DFT results

| compound | symmetry | method | result |
|---|---|---|---|
| orthorhombic Sr2MnAs2 | #36 | r2SCAN+rVV10 | Wulff-shape surface energy Σγ_hkl A_hkl/ΣA_hkl 0.906 J/m2 |
| tetragonal CsAlTe2 | #140 | r2SCAN+rVV10 | Wulff-shape surface energy Σγ_hkl A_hkl/ΣA_hkl 0.29 J/m2; dominant facet family's share of the equilibrium crystal shape (ECS) area 34 %; flatness of the equilibrium crystal shape 1; degree of elongation of the equilibrium particle shape 1.5; ECS sphericity 0.93; formation energy ΔEf for a 5 nm crystallite -0.895 eV per atom |
| rhombohedral CaSn2P2 | #166 | vdW-DF3-opt2 | Wulff-shape surface energy Σγ_hkl A_hkl/ΣA_hkl 0.42 J/m2; dominant facet family's share of the equilibrium crystal shape (ECS) area 43 %; flatness of the equilibrium crystal shape 1.85; degree of elongation of the equilibrium particle shape 1; ECS sphericity 0.82; formation energy ΔEf for a 5 nm crystallite -0.485 eV per atom |